G0W0 from r2SCAN, before the exciton run on Ag1 Cl4 Na3 in Pm3̄m finished: calculated QP gap E_g (G₀W₀, no e–h interaction) = 4.26 eV
HSEsol run on Mg2 Se4 Si1 in Fd3̄m finished: calculated minimum direct band gap = 0.888 eV
HSE06+D3 run on As1 In3 S1 Se2 in Cm finished: mean atomic volume = 27 Å3/atom
HSE06@PBE run on GaAl2P3 in Imm2, (100) surface, 3.9 Å film finished: calculated minimum direct band gap = 3.093 eV
rev-vdW-DF2 run on Al1 C2 Li1 N4 in C2/m finished: E_f = -0.6 eV/atom
DFT (PBEsol) run on Os1 Ru1 Si2 in Fm3̄m finished: total magnetic moment per atom = 0.0 Bohr magnetons per atom
DFT (PBE) run on C2 Nb1 V1 in R3̄m, Nᵢ[0], 28-atom cell, from the pure elements (remark: doubtful: it includes the strain energy of another functional's geometry) finished: formation energy E_f = 2.9 eV
r2SCAN meta-GGA run on Cu1 Na1 Se3 Zr1 in Pnma finished: ρ = 5.09 g/cm^3, cohesive energy (E_coh) = 4.29 eV/atom
r2SCAN meta-GGA run on Co3 Hf2 Nb1 in P3̄m1 finished: bulk modulus = 166 GPa
linear response in r2SCAN run on Li3B2 in R-3m finished: electron-phonon coupling parameter λ_el-ph = 0.44
r2SCAN+rVV10 run on In1 Li1 Se1 Te1 in I2₁2₁2₁ finished: mean atomic volume = 29 Å3/atom
r2SCAN meta-GGA run on Ge2 O7 Sr3 in I4/mmm finished: total magnetic moment per atom = 0.0 Bohr magnetons per atom
r2SCAN+U run on B2 Hf1 Mn1 O6 in R3̄ finished: maximum local magnetic moment = 4.34 μ_B, μ_0M_s = 0.00 T, energy of the lowest non-ferromagnetic order relative to the ferromagnetic state = -0.6 meV per magnetic atom
r2SCAN+rVV10 run on Bi2 O6 Pb1 in P3̄1m finished: E_f = -1.0 eV/atom
DFT (PBE) run on ordered AlP₀.₈As₀.₂ in R3m finished: unit cell dimension a = 3.924 Å, cell length c = 48.07 Å, ρ = 2.593 g/cm^3, average nearest-neighbor distance = 2.391 Å, shortest nearest-neighbor distance = 2.383 Å
r2SCAN meta-GGA run on Cu4 Pt4 Th3 in Immm finished: E_f = -0.8 eV/atom